Computed values

orthorhombic Y7SbSe5 (space group Cmcm, no. 63)
functional: r²SCAN+rVV10
magnetisation: 0.030 T
spin polarisation at Fermi level: -6 %